compound & space group & functional & volume of the unit cell [Å³] & number of formula units Z \\
\hline
thallium chloride (TlCl) & Pm-3m & r2SCAN meta-GGA & 56.52 & 1 \\